With SOGGA, we obtain for Ba$_{2}$RuFeO$_{6}$ in I4/mmm (remark: doubtful: the result may owe much to the strain of another method's geometry; other calculations of this phase find no net moment) a net magnetic moment of 6.64 μB/formula unit.
With HSE03, we obtain for CdCr$_{2}$Te$_{4}$ in Fd$\bar{3}$m a net magnetic moment of 6.00 μB/formula unit.
With r2SCAN+rVV10, we obtain for C$_{2}$N$_{2}$SeS$_{2}$ in Pnma a net magnetic moment of 0.00 μB/formula unit.
With r2SCAN meta-GGA, we obtain for Y3NiPt8 in Cm a net magnetic moment of 0.00 μB/formula unit.